Within r2SCAN, ordered ZrIn$_{0.5}$Al$_{0.25}$Ga$_{0.25}$ (Cmmm) (-1% biaxial strain in the (001) plane) (remark: doubtful: the average over energy may be far from the value at the Fermi level itself, and can even change the other way) is found to have a density of states within about 0.4 eV of the Fermi energy of 0.603 states/eV per atom.
MgSiF6 (P-31c) was studied in r2SCAN, where its EFG V$_{zz}$ (F) equals 13.9 ×10²¹ V/m² and its F quadrupolar asymmetry parameter η$_Q$ equals 0.15.
ordered Ta$_{0.5}$Nb$_{0.5}$C (C2/m) was studied in LAK, where its density of states within about 0.4 eV of the Fermi energy equals 0.322 states/eV per atom.
Within r2SCAN, LiGdSe$_2$ (R$\bar{3}$m) is found to have a root-mean-square displacement of Li along one axis at 298 K of 0.210 angstrom, a root-mean-square displacement of Gd along one axis at 298 K of 0.096 angstrom and a root-mean-square displacement of Se along one axis at 298 K of 0.097 angstrom.
SrAlSbO$_5$ (C2/c) was studied in r2SCAN, where its electron effective mass m$_n$* (density of states) equals 0.43 m₀, its effective DOS N$_c$ (T = 300 K) equals 7.2e+18 cm^-3, its E$_{CB2}$ − E$_{CB1}$ equals 2.56 eV, its hole effective mass m$_h$* equals 2.8 m₀, its density-of-states mass m$_d$* for holes equals 6.2 m₀ and its N$_v$ at 300 K equals 3.9e+20 cm^-3.
Within r2SCAN, ordered CdSe$_{0.2}$S$_{0.8}$ (R3m) is found to have a net magnetic moment μ of 0.0 Bohr magnetons per atom.
W2PdPt3 (Pmm2) was studied in r2SCAN, where its Fermi-level density of states g(E$_F$) in the presence of SOC equals 0.54 per eV per atom.
BaCa$_3$Rh (Pm$\bar{3}$m) was studied in r2SCAN, where its EFG V$_{zz}$ (Ca) equals -4.35 ×10²¹ V/m², its Ca quadrupolar asymmetry parameter η$_Q$ equals 0.00, its magnitude of the Ca quadrupole coupling constant equals 4.29 MHz and its highest-frequency Ca NQR line equals 0.919 MHz.
Within r2SCAN, MgNbIrCu (F$\bar{4}$3m) is found to have a density of electronic states at ε$_F$ of 1.26 per eV per atom.
O vacancy diffusion in Ba$_2$ZnO$_3$ (C2/c) (ion charge: -2, path: the easiest) was studied in r2SCAN on a learned potential's paths, where its migration energy barrier equals 0.56 eV.
Within r2SCAN + spin-orbit coupling, MnIr$_6$Al$_5$ (Cmmm) is found to have a MAE/V of 0.39 MJ/m³, an E$_{MAE}$ of 0.40 meV per magnetic atom, an anisotropy field B$_a$ of 3.0 T, a hardness parameter κ of 2.14, an upper bound on (BH)_max of 21 kJ/m³ and a spin magnetization μ₀M of 0.33 T.
Within r2SCAN, Ba$_5$Zn$_4$Ga (P4/mmm) is found to have a luminous transmittance T$_{lum}$ for a 10 nm thin film of 34 %, a hyperbolic window width of 0.00 eV and an average interband ε₂ between 800 and 2500 nm of 27.
Within r2SCAN, HfZr$_2$ (P$\bar{6}$2m) is found to have an EFG V$_{zz}$ (Hf) of 9.72 ×10²¹ V/m², a Hf quadrupolar asymmetry parameter η$_Q$ of 0.00, a magnitude of the Hf quadrupole coupling constant of 792 MHz and a highest-frequency Hf NQR line of 170 MHz.
Within r2SCAN, ScTaNi₂Sn₂ (R3m) is found to have a tin 5s occupation number per atom of 1.4, a tin 5s band centre (filled states only, valence band top at zero) of -7.87 eV, a tin 5p occupation number per atom of 3.2 and a tin 5p band centre (filled states only, valence band top at zero) of -2.80 eV.
CrCo2Pt (P4/mmm) was studied in r2SCAN + spin-orbit coupling, where its Cr orbital moment for magnetization along the c axis equals 0.023 Bohr magnetons, its Co orbital moment for magnetization along the c axis equals 0.081 Bohr magnetons, its Pt orbital moment for magnetization along the c axis equals 0.056 Bohr magnetons, its m$_{orb}$(Cr) for M ∥ a equals 0.007 Bohr magnetons and its m$_{orb}$(Pt) for M ∥ a equals 0.040 Bohr magnetons.
LaAc$_2$CuS$_5$ (Cmc2$_1$) was studied in r2SCAN, where its ΔE$_f$ equals -2.1 eV atom⁻¹.